Task: estimate the r²SCAN result for rhombohedral AlPt3O2 in R-3m, rhombohedral.
Answer: net moment per formula unit 0.00 μB

Q: What does r²SCAN give for triclinic Pd13Rh2 in P-1, triclinic?
A: The net magnetic moment is 8.49 μB/formula unit.

Q: What does GGA-PBEsol give for orthorhombic Al6Fe3Mn in Amm2, orthorhombic (remark: another spin order may be lower)?
A: The magnetic moment per formula unit is 2.00 μB.

Task: estimate the r²SCAN result for cubic NbSrO3 in Fd-3m, cubic.
Answer: magnetic moment per formula unit 0.47 μB